First-principles data

crystal & symmetry & case & functional & remark & result \\
\hline
SrAu2O4 & I41/a & N on O's site, in equilibrium with the phases into which the crystal would decompose & r²SCAN with HSE06 band edges & - & formation energy with Fermi level at valence band top (charge +1) 3.03 eV; formation energy with Fermi level at valence band top (charge 0) 3.52 eV; formation energy with Fermi level at valence band top (charge -1) 6.08 eV \\
Sn₂Ga & R-3m & - & r2SCAN & - & field gradient Vzz (Ga) -6.83 ×10²¹ V/m²; field gradient's asymmetry (Ga) 0.02; quadrupole coupling size (Ga) 28.3 MHz; highest NQR line (Ga) 14.1 MHz; field gradient Vzz (Sn) -7.83 ×10²¹ V/m²; field gradient's asymmetry (Sn) 0.02 \\
Sn₂FeHf₆ & P-62m & - & r2SCAN & - & mean field temperature 364 K; Curie Weiss temperature 364 K; magnon bandwidth 342 meV \\
InNi₂CoSb & P-6m2 & point defect Inᵢ⁰, 30-atom simulation cell & HSE06 & doubtful: a missing or small moment may come from starting with too little spin, or none & density of states within about 0.4 eV of the Fermi level 0.489 states/eV per atom \\
cubic double perovskite strontium aluminum niobate & - & point defect Ru_Nb, sublattice concentration 1/4 & HSE06 & doubtful: it includes the strain energy of another functional's geometry & substitution energy 6.99 eV \\
InCuSr₂O₃Se & P4/nmm & - & HSE06 & - & lowest optical phonon at the zone centre (negative if imaginary) -62.46 cm⁻¹ \\
MgHoRbCl₆ & P-31c & - & r²SCAN+rVV10 & - & electron mass (in the ab plane) 2.3 m_e; electron mass (along c) 22 m_e \\
AuPd₆Ba₂Ge & C2/m & - & r2SCAN & - & interband ε2 (3 eV) 11; interband ε2 (5 eV) 4.3 \\
Li2Nb3O3 & C2/m & - & r2SCAN & - & formation energy -1.91 eV/atom \\
LaY₀.₂₅Al₀.₇₅O₃/SrSnO₃ heterojunction grown on LaGa₀.₅In₀.₅O₃(001) & - & - & a dielectric-dependent hybrid+SOC & this method failed a lab check: barrier for electrons & electron barrier from the first layer into the second -2.602 eV \\
AmCsI₃ & Cmcm & - & r²SCAN+rVV10 & - & net magnetic moment 1.40 μB/atom \\
MnGa2O4 & I-4 & at 600 K & r²SCAN+U & - & frequency below which heat is carried (50%) 64 cm-1; frequency below which heat is carried (90%) 143 cm-1 \\
InCuSiS₄ & I-4 & point defect Cu_In & r²SCAN with HSE06 band edges & - & unpaired electrons (charge 0) 2; unpaired electrons (charge -1) 1; unpaired electrons (charge -2) 0.00 \\
Cd2Ga2S5 & P-3m1 & on the lattice of Mg2Ga2S5 & rVV10 & - & calculated band gap 0.38 eV \\
C₈H₂₀AlNO & P-1 & - & r²SCAN+rVV10 shifted to the HSE06 gap & - & onset of direct absorption at 1 per μm 6.33 eV; calculated onset above band gap 0.26 eV; onset of direct absorption at 10 per μm 7.31 eV; direct absorption at 589 nm 0.00 per μm; efficiency of an ideal solar cell 0.5 μm thick by direct absorption 0.0 % \\
Cu₂GdLaO₂Te₂ & P4mm & - & r²SCAN shifted to the HSE06 gap & - & calculated onset above band gap 0.17 eV; onset of direct absorption at 10 per μm 3.15 eV; direct absorption at 589 nm 0.00 per μm; efficiency of an ideal solar cell 0.5 μm thick by direct absorption 15.8 % \\
CaFeVP₄O₁₄ & P1 & - & r²SCAN+U & - & field gradient Vzz (V) -8.65 ×10²¹ V/m²; field gradient's asymmetry (V) 0.23; quadrupole coupling size (V) 10.9 MHz; highest NQR line (V) 2.32 MHz \\
WZrSe₃Te & P3m1 & at a pressure of 4 GPa & LDA+SOC & - & density of states within about 0.2 eV of the Fermi level 0.535 states/eV per atom \\
WMo2Se6 & P3m1 & - & r²SCAN+SOC & The undoped crystal's own electrons and holes change the coefficient by 10 μV/K or more up to 10¹⁸ per cm³ at 900 K, and the second set's often at heavier doping and lower temperature too. Those values hang on the gap, and on giving electrons and holes the same relaxation time. r2SCAN usually makes a gap too narrow. HSE06 gives these bands a gap of 1.30 eV & undoped Seebeck coefficient (600 K) -35 μV/K; undoped Seebeck coefficient (900 K) -14 μV/K \\
YCsTe₄ & P4/nbm & - & r²SCAN+rVV10 & - & field gradient Vzz (Te) 71.9 ×10²¹ V/m²; field gradient's asymmetry (Te) 0.20 \\
a-Hf₂₂.₅Lu₁₆.₄Si₂O₂₉.₅N₂₉.₅ & - & - & r²SCAN+rVV10 & a learned potential made the glass & harmonic heat capacity (500 K) 0.285 J/(g K); harmonic heat capacity (600 K) 0.294 J/(g K) \\
GeIrF₆ & P-3 & - & PBEsol & - & largest spin moment on one atom 0.239 μB \\
Cs2BaP2O7 & P21/c & - & HSE06 & - & calculated least direct gap 6.47 eV; calculated band gap with spin-orbit coupling 6.47 eV \\
La2NiGa10 & I4/mmm & (101) surface, ending in Ga over Ni & r2SCAN & - & work function 3.99 eV \\